We ran DFT-r2SCAN on YScGa₂ (Amm2) and found that its ε′(633 nm) is -0.22 and its imaginary relative permittivity (2nk) at 633 nm is 17.

When Ag₃Zn₇Al₂ (P2/m) is calculated with DFT-r2SCAN, the ε′(633 nm) is -29 and the imaginary relative permittivity (2nk) at 633 nm is 30.

We ran DFT-r2SCAN on TbNiAl (P6̄2m) and found that its ε′(633 nm) is 2.6 and its imaginary relative permittivity (2nk) at 633 nm is 20.

We ran DFT-r2SCAN on Y₂IrAuAl₄ (Amm2) and found that its ε′(633 nm) is -0.85 and its imaginary relative permittivity (2nk) at 633 nm is 25.

When LaYIrGa (Amm2) is calculated with DFT-r2SCAN, the ε′(633 nm) is -1.3 and the imaginary relative permittivity (2nk) at 633 nm is 17.

When VMoC (P3m1) is calculated with DFT-r2SCAN, the ε′(633 nm) is 4.3 and the imaginary relative permittivity (2nk) at 633 nm is 23.

When Ba2AgIn (P4/mmm) is calculated with DFT-r2SCAN, the ε′(633 nm) is -2.4 and the imaginary relative permittivity (2nk) at 633 nm is 7.3.

When Zr₂Cu₂In (P4/mbm) is calculated with DFT-r2SCAN, the ε′(633 nm) is 5.9 and the imaginary relative permittivity (2nk) at 633 nm is 25.